First-principles data

Formula	Space group	Theory	Volume of the conventional unit cell (Z = 2) [Å³]
gallium oxide (Ga3O)	No. 182	MS0	122.8